orthorhombic CuLa2 in Pnma
functional: r²SCAN
density: 6.66 g/cm³
energy above competing phases: -7 meV/atom
cohesive energy: 4.03 eV/atom
states at Fermi level: 0.79 per eV per atom

orthorhombic HfGeTe4 in Cmc21
functional: r²SCAN+rVV10
density: 7.10 g/cm³
energy above competing phases: -20 meV/atom
cohesive energy: 3.99 eV/atom
measured: density 7.35 g/cm³ (orthorhombic, 113 K, X-ray density)

tetragonal V4MgO5 in I4/m
functional: r²SCAN+U
density: 5.15 g/cm³
energy above competing phases: 10 meV/atom

hexagonal NbTaS4 in P-6m2
functional: r²SCAN+rVV10
density: 5.70 g/cm³
states at Fermi level: 0.50 per eV per atom

orthorhombic CoFeSi in Pnma
functional: r²SCAN
density: 7.17 g/cm³
energy above competing phases: 128 meV/atom
cohesive energy: 4.95 eV/atom
states at Fermi level: 0.64 per eV per atom

monoclinic TiLuO3Br in C2/m
functional: r²SCAN
density: 6.36 g/cm³

tetragonal FeNiCs2O4 in I-4
functional: r²SCAN+U
density: 5.10 g/cm³

orthorhombic Bi2Ba2O5 in Pbam
functional: r²SCAN+rVV10
density: 8.01 g/cm³
energy above competing phases: 16 meV/atom
cohesive energy: 4.78 eV/atom

monoclinic CoFeB2 in P21/m
functional: r²SCAN
density: 7.26 g/cm³
states at Fermi level: 0.37 per eV per atom

monoclinic Mn2Cu3O5F in Cm
functional: r²SCAN+rVV10
density: 5.69 g/cm³
cohesive energy: 4.54 eV/atom
states at Fermi level: 0.315 per eV per atom

tetragonal PtBaGe3 in I4mm
functional: r²SCAN
density: 8.44 g/cm³
energy above competing phases: -63 meV/atom
cohesive energy: 4.55 eV/atom
states at Fermi level: 0.31 per eV per atom

tetragonal hafnium nitride iodide in P4/nmm
functional: r²SCAN+D4
density: 8.01 g/cm³
energy above competing phases: 122 meV/atom

triclinic WXeOF6 in P1
functional: r²SCAN+D4
density: 4.61 g/cm³
energy above competing phases: 197 meV/atom

hexagonal TlPd2K in P63/mmc
functional: r²SCAN
density: 6.89 g/cm³
energy above competing phases: -7 meV/atom
states at Fermi level: 0.34 per eV per atom

L12 Al3Li
functional: r²SCAN
density: 2.28 g/cm³
energy above competing phases: 13 meV/atom
cohesive energy: 3.17 eV/atom
states at Fermi level: 0.30 per eV per atom

hexagonal Sn3Ir3Sc2 in P63/mcm
functional: GGA-PBE
density: 10.77 g/cm³
energy above competing phases: 102 meV/atom
cohesive energy: 5.51 eV/atom
states at Fermi level: 0.58 per eV per atom

PbZrS2 in P63/mmc
functional: GGA-PBEsol
density: 6.30 g/cm³
states at Fermi level: 0.47 per eV per atom

tetragonal BeZrB in I41md
functional: r²SCAN
density: 5.24 g/cm³
energy above competing phases: 31 meV/atom
cohesive energy: 5.84 eV/atom
states at Fermi level: 0.41 per eV per atom

monoclinic tin(II) bromide in C2/c
functional: r²SCAN
density: 3.65 g/cm³
cohesive energy: 2.78 eV/atom
measured: SnBr2 (Pnma): density 4.923 g/cm³, cohesive energy 2.71 eV per atom (heats of formation)

cubic Cs2GdMnC6N6 in Fm-3m
functional: r²SCAN
density: 3.29 g/cm³
energy above competing phases: 63 meV/atom
cohesive energy: 5.68 eV/atom

B2Se3Cl3 in P6/m
functional: r²SCAN+rVV10
density: 2.62 g/cm³
energy above competing phases: 76 meV/atom
cohesive energy: 3.65 eV/atom

tetragonal tantalum dioxide in I4/mcm, no spin
functional: GGA-PBE
density: 11.58 g/cm³
cohesive energy: 6.94 eV/atom
states at Fermi level: 0.14 per eV per atom
measured: TaO2 (tetragonal, P42/mnm): density 10 g/cm³ (298 K)

LiPbF3 in R3c
functional: r²SCAN
density: 7.34 g/cm³
energy above competing phases: 10 meV/atom
cohesive energy: 4.20 eV/atom

orthorhombic MnCs2Cl5 in Pnma
functional: r²SCAN+U
density: 3.38 g/cm³
energy above competing phases: 20 meV/atom